{"compound": "CaBe13", "space_group": "Fm-3c", "system": "(111) surface, ending in 3 Be over Be", "method": "r²SCAN", "work function Φ [eV]": 4.62}
{"compound": "Ba2TmCu3O7", "space_group": "Pmmm", "system": "(011) surface, ending in half a plane of O over O and Cu", "method": "r²SCAN", "work function Φ [eV]": 4.36}
{"compound": "LaB6", "space_group": "Pm-3m", "system": "(110) surface", "method": "r²SCAN", "work function Φ [eV]": 3.46, "expt.": "work function 2.5 eV (single crystal, (110) face)"}
{"compound": "tetragonal lutetium scandium silicide (LuScSi)", "space_group": "I4/mmm", "system": "(001) surface", "method": "r²SCAN", "work function Φ [eV]": 2.69}
{"compound": "Nb3Au", "space_group": "P4/mmm", "system": "(110) surface, 9.5 Å film", "method": "optB88-vdW", "work function Φ [eV]": 4.16}
{"compound": "Ca3Ag4In2", "space_group": "C2/m", "system": "(20-1) surface, ending in CaAg over Ag", "method": "r²SCAN", "work function Φ [eV]": 2.81}
{"compound": "orthorhombic Li-Ag-Bi compound Li2AgBi", "space_group": "Pnma", "system": "(100) surface", "method": "r2SCAN+D4", "work function Φ [eV]": 3.56}
{"compound": "tetragonal Pt-Zn compound PtZn3", "space_group": "I4/mmm", "system": "(100) surface, 3.8 Å slab", "method": "r²SCAN", "work function Φ [eV]": 4.17}
{"compound": "AlTi3N4", "space_group": "Pm-3m", "system": "(100) surface, ending in Ti2N2 over AlTiN2", "method": "r²SCAN", "work function Φ [eV]": 2.46}
{"compound": "RbKAs", "space_group": "R-3m", "system": "(0001) surface", "method": "r²SCAN", "work function Φ [eV]": 1.58}
{"compound": "tetragonal Y-Ru-Ni compound Y3RuNi2", "space_group": "P4/mmm", "system": "(101) surface, 12.7 Å slab", "method": "r²SCAN", "work function Φ [eV]": 3.27}
{"compound": "trigonal platinum telluride (PtTe5)", "space_group": "P-3m1", "system": "(01-13) surface", "method": "r²SCAN", "work function Φ [eV]": 4.84}